Simulation summary

With r²SCAN+U, we obtain for Ni₂V₂O₇ (#12) a unit cell volume (22 atoms) of 259.6 Å³.

Calculations on SnTeS (#14) with r²SCAN+rVV10 yield a unit-cell volume (12 atoms) of 397.4 Å³ and a volume per atom of 33.12 Å³.

Calculations on NaLiS (#129) with r2SCAN yield a unit cell volume of 104.5 Å³ and a number of formula units Z of 2.

With PBEsol, we obtain for Mo₃PtSe₄Te₄ (#160) a unit cell volume (hexagonal axes) of 815.0 Å³, a number of atoms in the cell of 36 and a volume per atom of 22.64 Å³.

With r2SCAN, we obtain for P2O2Se (I4/mmm) a unit cell volume of 126.6 Å³ and a number of atoms in the cell of 10.

With PBEsol, we obtain for Ba₂Sr₃Rh₂Pd₂Ge₄H₅F (#44) a volume of the conventional unit cell of 703.8 Å³, a number of formula units Z of 2 and a volume per atom of 18.52 Å³.

Calculations on Heusler MnNi2Sn (Fm-3m) with LDA yield a unit cell volume (16 atoms) of 205.0 Å³.

With r2SCAN, we obtain for HfRhAs (#62) a conventional cell volume of 194.1 Å³ and a number of formula units Z of 4.

With r2SCAN, we obtain for InHf₅N₄ (#12) a unit cell volume of 282.2 Å³ and a number of formula units Z of 2.

With r2SCAN, we obtain for RbLaMg₄As₄ (#15) a unit cell volume (40 atoms) of 1026 Å³.

With rMS-RPBEl, we obtain for Al₂GaP₂As (#107) a volume of the unit cell (12 atoms) of 206.3 Å³.

With r2SCAN, we obtain for V₂MoZn (#71) a cell volume V of 111.1 Å³ and a number of formula units Z of 2.

Calculations on Ca₅PdCu₄ (#123) with PBEsol yield a volume of the conventional unit cell (10 atoms) of 212.6 Å³.

With mBEEF, we obtain for Ca2Cu2BiAs (P-6m2) a unit-cell volume (Z = 1) of 135.8 Å³ and a volume per atom of 22.63 Å³.

Calculations on ReBeB (#62) with r2SCAN yield a unit cell volume of 109.0 Å³ and a number of formula units Z of 4.

Calculations on Ga₂SbAs (#33) with r²SCAN+rVV10 yield a cell volume of 404.8 Å³, a number of formula units Z of 4 and a volume per atom of 25.30 Å³.

With PBE+D3(BJ), we obtain for V₂WMoS₈ (#25) a unit cell volume of 202.1 Å³, a number of atoms in the cell of 12 and a volume per atom of 16.84 Å³.

Calculations on HfV₂N (#129) with PBEsol yield a unit cell volume (Z = 2) of 100.0 Å³.

Calculations on Zn₅Al₃ (#22) with LDA yield a unit-cell volume of 463.4 Å³, a number of formula units Z of 4 and a volume per atom of 14.48 Å³.

Calculations on A15 V3Ir (Pm-3n) with PET-OMAD-S (machine-learned potential) yield a cell volume of 105.7 Å³ and a number of formula units Z of 2.

With HSE06, we obtain for Cs2Rb2AgAuP2 (C2) a unit cell volume of 540.1 Å³, a number of formula units Z of 2 and a volume per atom of 33.75 Å³.

With r2SCAN, we obtain for Ba₂CuGaS₄ (#11) a unit cell volume of 389.6 Å³ and a number of formula units Z of 2.

Calculations on MgMn₂O(PO₄)₂ (#62) with r²SCAN+U yield a conventional cell volume (Z = 4) of 640.1 Å³ and a volume per atom of 11.43 Å³.

With r2SCAN, we obtain for GeSiO₄ (#82) a cell volume of 183.8 Å³ and a number of atoms in the cell of 12.

Calculations on YSc₅Au₆ (#71) with r2SCAN yield a unit-cell volume (Z = 2) of 479.3 Å³ and a volume per atom of 19.97 Å³.

Calculations on Ni3Pd2Cu3 (P4mm) with r2SCAN yield a unit cell volume of 96.72 Å³, a number of atoms in the cell of 8 and a volume per atom of 12.09 Å³.

With r2SCAN, we obtain for NaNbO₂ (#194) a volume of the unit cell of 86.96 Å³ and a number of atoms in the cell of 8.

Calculations on AuBiTe₂ (#156) with PBE yield a unit-cell volume (4 atoms) of 149.9 Å³.

With PBEsol, we obtain for Ta₂Si₃C₂Ge₃ (#160) a unit cell volume (hexagonal axes) of 478.6 Å³ and a number of formula units Z of 3.

Calculations on Ca₂PbCl₆ (#71) with r²SCAN+rVV10 yield a unit cell volume (18 atoms) of 464.4 Å³.

With r²SCAN+rVV10, we obtain for Zr2Ni4AlSb (C2/m) a unit-cell volume (16 atoms) of 240.6 Å³ and a volume per atom of 15.04 Å³.

With r2SCAN, we obtain for MnPdO₂ (#12) a volume of the unit cell of 91.44 Å³ and a number of formula units Z of 2.